Calculated properties

Cu4Zr6N6Se5 (R-3m) by DFT (r2SCAN) => unit cell volume (hexagonal axes, 63 atoms) 970.2 Å³, volume per atom 15.40 Å³
VMnCoNi (Pmmm) by MACE-MPA-0 (machine-learned potential) => volume of the conventional unit cell (4 atoms) 45.68 Å³
BaVBiO₆ (P312) by r2SCAN+D3(BJ) => volume of the unit cell (Z = 1) 139.2 Å³
Y8Rh3Pd21 (P4mm) by DFT (r2SCAN) => unit cell volume (64 atoms) 1091 Å³